First-principles data

Task: estimate the MEAM (force field) result for the Pd-Ni compound Pd$_3$Ni$_5$ (P2/m).
Answer: volume of the unit cell (Z = 1) 101.1 Å³

Task: estimate the PBEsol result for the Sc-Pd-Al compound Sc$_5$Pd$_4$Al (P4/mmm).
Answer: volume of the unit cell (10 atoms) 177.6 Å³

Task: estimate the BEEF-vdW result for H4CoO2F2 (C2/m).
Answer: volume of the unit cell 165.8 Å³ and number of formula units Z 2

Q: What does r2SCAN give for CsLaS$_2$ (cesium lanthanum sulfide) (P6$_3$/mmc)?
A: The volume of the unit cell (8 atoms) is 262.6 Å³.